Q: What does HSE06 hybrid DFT give for RuNi2Al3 (P4/mmm) (remark: doubtful: it includes the strain energy of another functional's geometry)?
A: The formation enthalpy is -0.82 eV per atom.

Q: What does r2SCAN+rVV10 give for AgGaPoSe (I212121)?
A: The nearest-neighbour bond length d(Ga–Se) is 2.45 angstrom, the nearest-neighbour bond length d(Ag–Se) is 2.64 angstrom and the nearest-neighbour bond length d(Ga–Po) is 2.69 angstrom.